Calculated properties

## HfTiMnCo (P4mm)
r2SCAN results
hull distance: 61 meV per atom
cohesive energy: 4.97 eV per atom
total DOS at the Fermi energy: 0.28 per eV per atom
γ_band: 2.68 mJ/(mol K²)
mass density: 9.86 g cm⁻³
DFT+SOC formation energy: -0.230 eV per atom

## CdSr2RhO5 (Immm)
PBEsol+DMFT results
electronic specific heat coefficient: 6.390 mJ/(mol K²)

## YPd2Bi (P4/mmm), P4/mmm order with 67% unlike pairs
PBEsol+DMFT results
electronic specific heat coefficient: 4.788 mJ/(mol K²)

## Zr4GaGe (I422)
r2SCAN results
hull distance: 0.0 meV per atom
cohesive energy: 5.59 eV per atom
total DOS at the Fermi energy: 0.72 per eV per atom
γ_band: 10.20 mJ/(mol K²)
mass density: 6.96 g cm⁻³